DFT results

DFT-PBEsol run on Na2NiFeF7 in No. 74, neutral iron vacancy (VFe), 44-atom cell (remark: not the ground state) finished: net μ_spin per cell = 20 Bohr magnetons, largest atomic spin magnetic moment = 3.940 Bohr magnetons
PBEsol+DMFT run on TiFe4In in No. 216, +2.4% biaxial strain in the (111) plane finished: largest long-lived d-shell local moment in the paramagnetic state = 1.228 Bohr magnetons, maximum instantaneous local moment of a d shell = 2.097 Bohr magnetons, mass enhancement m*/m = 2.725